DFT results

compound	space group	theory	result
SrPdBi	#62	r2SCAN+rVV10	unit-cell volume 311.6 Å³; number of atoms in the cell 12
Li$_{2}$Ca$_{2}$Sn$_{3}$	#63	r2SCAN	unit-cell volume (28 atoms) 717.6 Å³; volume per atom 25.63 Å³
LiCoV$_{2}$O$_{7}$	#5	r2SCAN+U	unit-cell volume (22 atoms) 242.9 Å³; volume per atom 11.04 Å³
Dy2S3	Pnma	LDA	unit-cell volume 401.4 Å³; number of atoms in the cell 20
MgZrCu4	F-43m	revTPSS	unit-cell volume 340.0 Å³; number of atoms in the cell 24
Au$_{2}$MgSiSeTe$_{3}$	#1	PET-MAD-S 1.6 (machine-learned potential)	unit-cell volume 484.7 Å³; number of atoms in the cell 16; volume per atom 30.29 Å³
Tl4O5Te	I4/m	PBEsol	unit-cell volume (20 atoms) 357.7 Å³; volume per atom 17.88 Å³
FeCo$_{4}$Pd	#156	EAM (force field)	unit-cell volume (Z = 1) 71.53 Å³
La$_{4}$Zr$_{3}$TiSi$_{4}$	#121	SCAN+rVV10	unit-cell volume 581.7 Å³; number of formula units Z 2; volume per atom 24.24 Å³
CuGaSTe	#164	HSE06+D3(BJ)	unit-cell volume (Z = 2) 170.2 Å³; volume per atom 21.28 Å³
BaY$_{2}$O$_{4}$	#227	WC	unit-cell volume 974.5 Å³; number of formula units Z 8
SrBiO$_{2}$I	#63	r2SCAN+D4	unit-cell volume (Z = 4) 459.2 Å³
Re2S3Se	Pm	PBE+D3(BJ)	unit-cell volume 106.8 Å³; number of formula units Z 1
Ac$_{3}$Ge	#194	r2SCAN	unit-cell volume 281.1 Å³; number of formula units Z 2; volume per atom 35.13 Å³
CuMgO2	C2	r2SCAN	unit-cell volume 306.6 Å³; number of atoms in the cell 32
CsSc$_{3}$Hf$_{2}$N$_{6}$	#164	r2SCAN	unit-cell volume 159.4 Å³; number of atoms in the cell 12; volume per atom 13.28 Å³